Computed values

Formula; Space group; System; Method; Average lattice thermal conductivity at 300 K (r2SCAN+rVV10) [W m⁻¹ K⁻¹]; Lattice thermal conductivity along the least conductive direction at 300 K (BTE, r2SCAN) [W m⁻¹ K⁻¹]; Ratio of maximum to minimum directional lattice thermal conductivity at 300 K from the Boltzmann transport equation with the r2SCAN functional; ⟨Γ/ω⟩ (phonon BTE, r2SCAN, 300 K) [%]; Fractional contribution of intermode tunnelling to κph at T = 300 K from the phonon Boltzmann equation in r2SCAN [%]
Cd2Ge2AsP3; C2, monoclinic; temperature: 300; Boltzmann equation in r2SCAN+rVV10; 10.23; 9.65; 1.13; 0.84; 0.51